Calculated properties

Task: estimate the PBEsol result for Ir5Co3Al8 (#47) (remark: another spin order may be lower).
Answer: total spin moment 0.88 μB per formula unit

Task: estimate the r2SCAN result for Sc4In2O9 (#165).
Answer: total magnetic moment per formula unit 0.00 μB

Task: estimate the r2SCAN result for Ag2MnOF4 (#63) (remark: another spin order may be lower).
Answer: total spin moment 3.32 μB per formula unit

Q: What does r²SCAN+rVV10 give for Pd6HgTe2 (#119)?
A: The net moment per formula unit is 0.00 μB.